Simulation summary

Br5 I1 Tl2 Zr1 [I4mm]
functional: PET-MAD-S 1.6 (machine-learned potential)
ΔEf: -1.44 eV atom⁻¹

Li2CeScSe4 [P2/m]
functional: r2SCAN meta-GGA
ΔEf: -1.85 eV atom⁻¹

La2Cu4GeSb3 [P-4m2]
functional: mBEEF
ΔEf: -0.64 eV atom⁻¹

Se5 Sn1 W1 [P3]
functional: r²SCAN+rVV10
ΔEf: -0.36 eV atom⁻¹

EuI2·2H2O [C2/c]
functional: r2SCAN meta-GGA
ΔEf: -1.34 eV atom⁻¹

Ag2 Mn1 [Immm]
functional: r2SCAN meta-GGA
ΔEf: 0.03 eV atom⁻¹

Ag4 Rh2 Sr9 [P-1]
functional: r2SCAN meta-GGA
ΔEf: -0.24 eV atom⁻¹

Co1 Fe1 Ga2 [P4/mmm]
functional: r2SCAN meta-GGA
ΔEf: -0.10 eV atom⁻¹